Computed values

We ran r2SCAN+rVV10 on CuSbSe2 (space group R3m) and found that its C_abs/V of a small sphere in water (400–700 nm) is 12 μm²/μm³ and its C_abs/V of a small sphere in water (700–1350 nm) is 2.3 μm²/μm³.

We ran r2SCAN+rVV10 on the (201) surface of Ga2Te2Se (space group Cc) (ending in Se over Ga (out of GaTe) and Te and, on the other side, ending in Te (out of GaTe) over Ga, Te, GaTe and Ga) and found that its average surface energy is 0.44 J/m^2 and its isotropic part of the mean tensile surface stress is -0.1 N/m.

When TiMoN2 (space group Amm2) is calculated with r2SCAN meta-GGA (remark: doubtful), the electron-phonon resistivity at 300 K is 36.6 uOhm cm.

When ScMg2Rh(103) surface (space group I4/mmm) (Sc-terminated, with Rh beneath) is calculated with r2SCAN meta-GGA, the work function φ is 2.93 eV.